Calculations on L10 iron palladium with r²SCAN (remark: doubtful: it includes the strain energy of another functional's geometry) yield an energy relative to the CsCl type structure of -104.4 meV/atom.